Simulation summary

## monoclinic FePO4, Co_Fe, on 1 of 4 sublattice sites
DFT-PBEsol results
computed widest band gap in the vicinity of the Fermi level: 0.295 eV
computed E_LUMO − E_HOMO: 0.076 eV

## RbTh2P3O12 (R-3c)
DFT (r2SCAN) results
ΔH_f: -3.1 eV per atom